crystal; space group; functional; εs
Li2GeVO5; P4/nmm, No. 129; r2SCAN+U and HSE06; 14.8